Cd4SSe2Te [#38]
functional: hybrid DFT (HSE06)
unit cell volume: 473.6 Å³
number of formula units Z: 2
volume per atom: 29.60 Å³